DFT results

Within DFT-r2SCAN, monoclinic Fe₄Co₃ (#12) is found to have a net magnetization of 2.41 Bohr magnetons per atom.

Within DFT-r2SCAN, ScMg8 (I4/mmm) is found to have a stiffness coefficient c11 of 81.4 GPa, a stiffness coefficient c12 of 11.7 GPa, a stiffness coefficient c13 of 31.4 GPa, a stiffness coefficient c33 of 63.7 GPa, a stiffness coefficient c44 of 38.4 GPa and a stiffness coefficient c66 of 3.9 GPa.

tetragonal Mg₂Ir₂AgZn₅ (#127) was studied in DFT-r2SCAN, where its interband contribution to ε_2 at 3 eV equals 11 and its interband contribution to ε_2 at 5 eV equals 6.2.

Within DFT-r2SCAN, monoclinic LiVPO₅ (#12) is found to have a ρ of 2.679 g/cm³, an average nearest-neighbor distance of 1.639 Å, a length of lattice vector a of 14.53 Å, a b of 5.827 Å, a cell length c of 5.041 Å and a lattice angle β of the conventional cell of 101.2 deg.

hexagonal Hf₃Mn₂In₃ (#189) was studied in DFT-r2SCAN, where its width of the hyperbolic region equals 0.00 eV and its average interband contribution to Im(ε) in the 800–2500 nm range equals 39.

AlBN2 (R3m) (at 1.5 GPa) was studied in LAK, where its atomic volume equals 8.2 A^3/atom.

cubic PtInSb (#216) was studied in DFT-r2SCAN, where its net magnetization equals 0.00 Bohr magnetons per atom.

Within DFT-r2SCAN, Si→N substitution at the TiSi(111)/Si(001) junction interface (1.12×10¹⁴/cm²) (remark: another sort of site lies lower; an idealized interface; this method failed its lab check) is found to have a Δφ_Bn, doped minus clean interface of 0.07 eV.

Within DFT-PBEsol, La3ZnN (Pnma) is found to have an electron-phonon resistivity at 300 K of 176.0 μΩ-cm.

Within r²SCAN+U, cubic Fr₂RbCrF₆ (#225) is found to have an electron DOS effective mass of 5.5 m_e, a N_c at room temperature of 3.2e+20 per cm³, an energy offset of the next same-spin conduction band of 0.00 eV, an energy offset to the CBM of the other spin channel of 0.81 eV, a m_h* (DOS) of 38 m_e and a valence-band effective DOS at room temperature of 5.9e+21 per cm³.

tetragonal CaScAl₆ (#123) was studied in DFT-r2SCAN, where its atomic volume equals 18.2 A^3/atom.

Within DFT-r2SCAN, ScAuSe2 (R3m) (remark: doubtful) is found to have a ⟨ε_∞⟩ of 11.28 and a n_avg (long-wavelength limit, mean over directions) of 3.358.